Computed values

formula  symmetry  method  result
orthorhombic Hg2MgPb2Te5  Imm2  HSE  unit cell volume (Z = 2) 791.6 Å³
ZrTi2VSi4  Pmm2  GGA-PBEsol  conventional cell volume 120.2 Å³; number of atoms in the cell 8
Au12Sn3Sb  Pmm2  GGA-PBEsol  unit-cell volume (Z = 1) 296.9 Å³
monoclinic HfN2O4Ta2  C2/c  GGA-PBE  unit cell volume 421.6 Å³; number of atoms in the cell 36
orthorhombic Ba2SiS4 (barium orthothiosilicate)  Ama2  GGA-PBEsol  unit cell volume (28 atoms) 767.3 Å³; volume per atom 27.40 Å³
orthorhombic B2SmTc2  Fddd  r²SCAN  unit cell volume (40 atoms) 602.8 Å³
orthorhombic AlY2Zn  Imm2  vdW-DF3-opt1  cell volume 178.1 Å³; number of formula units Z 2
Ti4C3O  Cmmm  r²SCAN  unit cell volume (Z = 2) 160.3 Å³; volume per atom 10.02 Å³
monoclinic Fe2Ni3Pt3  Cm  HSE  volume of the conventional unit cell (16 atoms) 214.6 Å³; volume per atom 13.41 Å³
stannite copper zinc tin sulphide  -  GGA-PBEsol  conventional cell volume 310.5 Å³; number of formula units Z 2
orthorhombic LiMoOP  Pmma  GGA-PBEsol  volume of the unit cell 112.4 Å³; number of atoms in the cell 8
CrRuIr2  P4/mmm  r²SCAN  volume of the conventional unit cell (4 atoms) 54.76 Å³; volume per atom 13.69 Å³
Cd8Te3SSe4  R3m  Stillinger-Weber (force field)  conventional cell volume (hexagonal axes) 1419 Å³; number of formula units Z 3
monoclinic Cu2Se3Te  Cc  r2SCAN+rVV10  unit cell volume 545.8 Å³; number of formula units Z 4
cubic AtCaK2O6  Fm-3m  r²SCAN  unit cell volume (40 atoms) 622.4 Å³
K3Ta2NbSe9  P4/mmm  r2SCAN+D3(BJ)-ATM  unit cell volume (15 atoms) 390.6 Å³